| crystal | symmetry | case | functional | remark | result |
|---|---|---|---|---|---|
| ErRh3B2 | P6/mmm | - | r2SCAN | - | unscreened plasma energy of free electrons 4.96 eV; least unscreened plasma energy over polarisations 2.87 eV; lowest plasmon 12.99 eV; plasmonic quality −ε1/ε2 at 633 nm 0.12; sunlight absorbed by an opaque piece 40 %; daylight through a 10 nm film 29 % |
| CuAuGa$_2$O$_4$ | P$\bar{6}$m2 | N substitutional on O (N$_{\mathrm{O}}$), 2h site at (1/3, 2/3, 0.32), under growth conditions most favorable to the defect | r²SCAN with HSE06 band edges | - | formation energy with Fermi level at valence band top (charge 0) 3.48 eV; formation energy with Fermi level at valence band top (charge -1) 3.61 eV |
| Sc3Rh2Ga3Ge | P-62m | - | r2SCAN | - | quadrupole coupling size (Ge) 8.30 MHz; highest NQR line (Ge) 1.38 MHz |
| In$_2$BNP$_2$ | Cm | - | rev-vdW-DF2 | doubtful: it includes the strain energy of another functional's geometry | formation energy -0.1 eV/atom |
| chalcopyrite MgSiAs$_2$ | - | As vacancy (V$_{\mathrm{As}}$) | r²SCAN with HSE06 band edges | - | emission width at 300 K (hole capture at charge -1) 0.29 eV |
| ScAu$_3$Al | C2/m | - | r2SCAN | - | width of hyperbolic range 0.00 eV; mean interband ε2 from 800 to 2500 nm 32 |
| BaCa$_2$YAu$_4$ | R$\bar{3}$m | - | r2SCAN | - | mean Bader charge (Ba) 1.22 e; mean Bader charge (Ca) 1.37 e; mean Bader charge (Y) 1.73 e; mean Bader charge (Au) -1.42 e |
| Cu (111) on trigonal boria-type B$_2$O$_3$ (01$\bar{1}$1) | - | - | r²SCAN+rVV10 | this method failed a lab check: a work of adhesion's change between two substrates | work of separation 0.37 J/m²; work of adhesion (at most twice the metal's surface energy) 0.37 J/m²; contact angle 143 degrees |
| Sc$_2$Ru$_5$GaSi$_2$ | P4/mbm | - | r2SCAN | - | shear modulus 85.1 GPa; Young's modulus 223 GPa; Poisson ratio 0.31; density 8.10 g/cm³; hydrostatic bulk modulus 199 GPa |
| SrIr2GaSi | P4/nmm | (001) surface, ending in half a plane of Sr over Ir | r2SCAN | - | work function 2.6 eV |
| MgVF$_4$ | Cmmm | - | r²SCAN+U | - | energy above hull 5 meV/atom; density 3.58 g/cm³ |
| BaIrO$_5$ | P$\bar{1}$ | - | r2SCAN | - | magnetic moment 0.0 μB/atom |
| Nb2Ga5 | P4/mbm | - | r2SCAN | - | volume 17 Å³/atom |
| YbRu$_2$Si$_2$ | I4/mmm | - | r2SCAN | - | magnetic moment 0.0 μB/atom |
| luzonite-type Ga$_3$AlAs$_4$ | - | - | HSE06 with spin–orbit coupling | - | undoped conductivity over relaxation time (900 K) 0.00032 ×10¹⁸ per Ω m s |
| MgPd$_5$In$_2$ | I4/mmm | - | r2SCAN | - | electrons per atom (filled shells, Pd 4d) 9.4; band centre from the Fermi level (filled shells, Pd 4d) -2.99 eV; electrons per atom (filled shells, In 5s) 1.1; band centre from the Fermi level (filled shells, In 5s) -6.61 eV; electrons per atom (filled shells, In 5p) 2.1; band centre from the Fermi level (filled shells, In 5p) -3.83 eV |
| Hf2TiMoN4 | P2/m | - | MACE-MPA-0 (machine-learned potential) | - | lowest optical phonon at the zone centre (negative if imaginary) -43.90 cm⁻¹ |
| ThAgSn$_2$ | I4/mmm | - | r2SCAN | - | shear modulus 38 GPa; Young's modulus 98 GPa |
| HfZn | Pm-3m | - | RPBE | - | adsorption energy of H by RPBE -0.99 eV |
| BaIr$_2$GeAs | I4mm | - | r2SCAN | - | states at Fermi level with spin-orbit coupling 0.40 per eV per atom |
| MgGaAlGe | Pm | - | r2SCAN | - | formation energy 0.0 eV/atom |
| amorphous Ge–Si–Te (28 at.% Ge, 38 at.% Si and 34 at.% Te) | - | - | r²SCAN with HSE06's shift | a learned potential made the glass | refractive index at 1550 nm 4.156 |
| MoIr$_5$Ga$_4$ | P4/mmm | - | r2SCAN | - | states at the Fermi level 0.33 per eV per atom |
| FeNi$_5$Pd$_2$ | I4/mmm | - | r2SCAN | - | shear modulus 88.0 GPa; Young's modulus 231 GPa; Poisson ratio 0.31; density 9.83 g/cm³; hydrostatic bulk modulus 203 GPa; universal anisotropy index 0.87 |